When NiAs-type MgSe is calculated with r2SCAN, the volume of the conventional unit cell (4 atoms) is 81.82 Å³.
We ran N12 on D019 Ti₃Al and found that its unit cell volume is 130.0 Å³, its number of atoms in the cell is 8 and its volume per atom is 16.25 Å³.
When Ga5P3Te3 in Pmm2 is calculated with r2SCAN+rVV10, the unit cell volume (11 atoms) is 269.4 Å³ and the volume per atom is 24.49 Å³.
We ran r2SCAN on AgRhCu3 in P2/m and found that its volume of the unit cell is 132.5 Å³, its number of atoms in the cell is 10 and its volume per atom is 13.25 Å³.
When BaNpO3 in Pm-3m is calculated with r2SCAN+U, the cell volume is 87.70 Å³ and the number of formula units Z is 1.
We ran PET-MAD-S 1.6 (machine-learned potential) on Nb₅MoC₃P₃ in P3m1, #156 and found that its cell volume (12 atoms) is 161.2 Å³.
When CsHgInCl₆ in P312, #149 is calculated with PBEsol, the unit cell volume is 302.6 Å³, the number of formula units Z is 1 and the volume per atom is 33.62 Å³.
We ran r2SCAN-L on BaAl₄O₇ in P6₃/m, #176 and found that its volume of the unit cell (Z = 2) is 277.3 Å³ and its volume per atom is 11.56 Å³.
When TiRhAuSn in F-43m, #216 is calculated with HISS, the unit cell volume is 266.2 Å³ and the number of formula units Z is 4.
When Y₃Ir₂In in P4/mmm, #123 is calculated with r2SCAN, the cell volume is 133.7 Å³, the number of atoms in the cell is 6 and the volume per atom is 22.29 Å³.
When ordered Ba₀.₅Ca₀.₅SnO₃ in Amm2, #38 is calculated with SevenNet-l3i5 (machine-learned potential), the unit cell volume (20 atoms) is 283.6 Å³.
We ran PET-MAD-S 1.6 (machine-learned potential) on Cs₂TlSb in P2₁/m, #11 and found that its unit cell volume (Z = 2) is 389.7 Å³.